crystal; symmetry; functional; lightness in the CIE L*a*b* color space; a*; CIELAB b* (+ yellow, − blue); CIELAB chroma C*
YAg6O8Cl; Fm-3m; r2SCAN; 59; -10; 0.00; 10